[PET-OMat-S (machine-learned potential)] In4NPSb2 in I-4: θ_D^el = 233.0 K
[PBEsol] double perovskite Cs2CuSbCl6: θ_D^el = 192.4 K, elastic tensor component C11 = 53.91 GPa, elastic tensor component C12 = 24.68 GPa, elastic tensor component C13 = 30.71 GPa, elastic tensor component C33 = 46.79 GPa, elastic tensor component C44 = 14.52 GPa
[PBEsol] orthorhombic LiFeF4 in No. 65: θ_D^el = 445.5 K
[PBEsol] cubic ScMnRh2 in No. 225: θ_D^el = 395.6 K
[HISS] WMnAl in I4mm: θ_D^el = 496.8 K
[PET-OMat-S (machine-learned potential)] orthorhombic TiNiPt2Ga2 in No. 38: θ_D^el = 261.6 K
[PBEsol] orthorhombic TaPt3 in No. 59: θ_D^el = 300.4 K
[r2SCAN] Sc6ZrTiO2 in Cm, on the lattice of Sc6HfZrO2: θ_D^el = 431.1 K
[PBEsol] Pd8AuZn2 in C2/m: θ_D^el = 290.9 K
[r2SCAN] PtSi2 in Pnnm, on the lattice of PtGe2: θ_D^el = 356.8 K
[HSE06] rhombohedral AlLaAg2 in No. 166: θ_D^el = 222.8 K
[r2SCAN] monoclinic BaCaCu4O6 in No. 11: θ_D^el = 300.4 K
[PBEsol] tetragonal TaZnGaAl in No. 119: θ_D^el = 411.9 K
[PBEsol] rhombohedral Ge5HfN8 in No. 166: θ_D^el = 648.0 K
[LDA] orthorhombic K2AuSb in No. 63: θ_D^el = 144.6 K
[PBEsol] CsKO2 in C2/c: θ_D^el = 186.8 K